First-principles data

With r2SCAN with spin–orbit coupling, we obtain for holes in SrZn2As2 [P-3m1] (remark: The undoped crystal's own electrons and holes change the coefficient by 10 μV/K or more up to 10¹⁹ per cm³ at 900 K, and the second set's often at heavier doping and lower temperature too. Those values hang on the gap, and on giving electrons and holes the same relaxation time. r2SCAN usually makes a gap too narrow. HSE06 gives these bands a gap of 1.05 eV) a highest power factor over relaxation time (900 K) of 31 ×10¹⁰ W/(m K² s).
With r²SCAN, we obtain for nickeline (NiAs) [P63/mmc] a mean Bader basin volume (Ni) of 10.9 Å³ and a mean Bader basin volume (As) of 17.3 Å³.